First-principles data

| formula | space group | theory | result |
|---|---|---|---|
| CuDyGe | P6_3mc, #186 | r2SCAN meta-GGA | volume of the unit cell 112.3 Å³; number of formula units Z 2 |
| Cu5Rh | P4/mmm, #123 | r2SCAN meta-GGA | volume of the unit cell (Z = 1) 71.48 Å³; volume per atom 11.91 Å³ |
| Cd2ZrF8·6H2O | C2/c, #15 | r²SCAN+rVV10 | volume of the unit cell 1088 Å³; number of atoms in the cell 116 |
| Mg3CdS4 | R-3m | PET-MAD-S 1.6 (machine-learned potential) | volume of the unit cell (hexagonal axes) 439.2 Å³; number of atoms in the cell 24 |
| Ca3Hg2 | P4/mbm | DFT (PBE) | volume of the unit cell (Z = 2) 308.8 Å³; volume per atom 30.88 Å³ |
| In3AlSc2N6 | Cm, #8 | PET-MAD-S 1.6+D3(BJ) (machine-learned potential) | volume of the unit cell (24 atoms) 339.6 Å³; volume per atom 14.15 Å³ |
| cubic zinc telluride | - | bond-order (force field) | volume of the unit cell (8 atoms) 219.1 Å³; volume per atom 27.39 Å³ |
| Si7C | Amm2, #38 | DFT (PBEsol) | volume of the unit cell (16 atoms) 276.5 Å³ |
| Nb3TaP4 | C2, #5 | rev-vdW-DF2 | volume of the unit cell 255.1 Å³; number of atoms in the cell 16; volume per atom 15.95 Å³ |
| Cr3Si-type HgTi3 | - | rMS-RPBEl | volume of the unit cell 139.4 Å³; number of atoms in the cell 8; volume per atom 17.43 Å³ |
| HfZnO3 | I4/mcm, #140 | DFT (PBEsol) | volume of the unit cell (20 atoms) 240.2 Å³ |
| Au2O3Se3S | P2_1/m, #11 | r²SCAN+rVV10 | volume of the unit cell 340.9 Å³; number of formula units Z 2 |
| zinc metasilicate (ZnSiO3) | Pnma, #62 | PBE0 | volume of the unit cell 164.6 Å³; number of atoms in the cell 20 |
| CuSbN2F6 | Pnma, #62 | r²SCAN+rVV10 | volume of the unit cell 598.0 Å³; number of formula units Z 4 |
| Ni2Ta4C | Fd-3m, #227 | r2SCAN meta-GGA | volume of the unit cell 1567 Å³; number of formula units Z 16 |
| B2 AlPd | - | DFT (PBE) | volume of the unit cell (2 atoms) 29.12 Å³; volume per atom 14.56 Å³ |
| Fr2AsOF5 | I4mm, #107 | r2SCAN meta-GGA | volume of the unit cell 392.9 Å³; number of formula units Z 2 |
| orthorhombic InS | Pnnm | DFT (PBEsol) | volume of the unit cell 183.8 Å³; number of atoms in the cell 8 |
| Ag4K3Te4 | Pbam, #55 | r²SCAN+rVV10 | volume of the unit cell (22 atoms) 675.8 Å³ |
| Pa2SnO6 | Cmcm | r2SCAN meta-GGA | volume of the unit cell (Z = 4) 555.5 Å³; volume per atom 15.43 Å³ |
| Ni2SrAs2 | I4/mmm, #139 | PET-OMat-S (machine-learned potential) | volume of the unit cell 179.4 Å³; number of formula units Z 2 |
| TaCu3 | P4/mmm | DFT (PBEsol) | volume of the unit cell (Z = 1) 51.99 Å³; volume per atom 13.00 Å³ |
| CdCuAgGeS4 | I-4, #82 | vdW-DF2 | volume of the unit cell (Z = 2) 391.8 Å³ |
| Pt3Co | Pm-3m, #221 | vdW-DF2 | volume of the unit cell 65.08 Å³; number of atoms in the cell 4 |